Calculated properties

According to r²SCAN, the (10-11) surface of La3Si2 in R-3 has a surface energy of 0.8 J/m².
At the r²SCAN+rVV10 level, the (1 0 2) facet of ordered Cd₀.₇₅Zn₀.₂₅Te in I4̄2m shows a surface energy of 0.4 J/m².
According to PBEsol, the (1 0 1) facet of CoIr₂ in I4/mmm (10.3 Å film) has a surface energy of 3.1 J/m².
According to HSE06, the (0 0 1) facet of AlPd₈ in I4/mmm (5.8 Å film) (remark: doubtful: it includes the strain energy of another functional's geometry) has a surface energy of 1.5 J/m².